Simulation summary

* BiMnSbO6 (P42nm): r2SCAN+U formation energy -1.54 eV per atom
* C$_{3}$H$_{3}$N$_{3}$S$_{3}$ (P$\bar{1}$): r2SCAN with spin–orbit coupling VB spin splitting 0.00 meV, VB spin-splitting coefficient α 0.00 eV Å, conduction-band spin splitting 0.00 meV, k-linear conduction-band spin-splitting coefficient 0.00 eV Å